According to rev-vdW-DF2, CdPSe₃ (No. 148) has a unit cell volume (hexagonal axes, Z = 6) of 748.6 Å³ and a volume per atom of 24.95 Å³.

At the N12 level, Ti3WC2N2 (R-3m) shows a unit cell volume (hexagonal axes, 24 atoms) of 228.6 Å³.

At the TM level, eta-AuSn₄ (No. 68) shows a unit cell volume (Z = 4) of 490.0 Å³.

At the MACE-MPA-0 (machine-learned potential) level, cubic V₃Si shows a unit cell volume of 101.5 Å³ and a number of formula units Z of 2.

According to DFT (r2SCAN), Na₂ThSb₂ (No. 164) has a unit cell volume (5 atoms) of 158.7 Å³.

According to DFT (r2SCAN), Ca₅Hg₃ (No. 140) has a unit cell volume (32 atoms) of 981.8 Å³ and a volume per atom of 30.68 Å³.

According to DFT-PBEsol, ordered RbMgP₀.₅Sb₀.₅ (No. 99) has a unit cell volume of 177.3 Å³ and a number of atoms in the cell of 6.

According to DFT (r2SCAN), NbNi9Ga2 (P4/mmm) has a unit cell volume (12 atoms) of 136.4 Å³.

According to DFT (r2SCAN), Zr₆N₇Te₂ (No. 164) has a unit cell volume of 232.3 Å³ and a number of atoms in the cell of 15.

At the DFT (LDA) level, Ag₃AlB₈ (No. 191) shows a unit cell volume of 114.4 Å³ and a number of atoms in the cell of 12.

According to DFT (r2SCAN), Ba₃Ca₄ (No. 139) has a unit cell volume (Z = 2) of 730.4 Å³.

According to PET-OMAD-S (machine-learned potential), Cd₅Pb₃S₂Se₂Te₄ (No. 69) has a unit cell volume (64 atoms) of 1702 Å³.